crystal; symmetry; system; functional; total energy change on exchanging the positions of two nearby atoms [eV]
orthorhombic Pt₃Ta₂S₈; Pbam, orthorhombic; Pt/Ta site exchange, charge: 0; r2SCAN; 2.66
Sr3Sc2O6; I4/mmm; Sc and Sr on each other's sites, charge: 0; r2SCAN; 2.34
beta-MnTe₂O₅; -; Mn/Te site exchange, charge: 0; r2SCAN+U; 1.88
orthorhombic AuPdRhHf; Pmmm, orthorhombic; Pd/Rh site exchange, charge: 0; r2SCAN; 0.05
rhombohedral ZnCdTe₂; R3m, rhombohedral; Cd/Zn site exchange, charge: 0; r2SCAN+rVV10; -0.18
ThCr2Si2-type Pd₂SrSb₂; -; Pd/Sb site exchange, charge: 0; r2SCAN; 1.80
ScAlN2; Pmc21; Al and Sc on each other's sites, charge: 0; r2SCAN; -0.07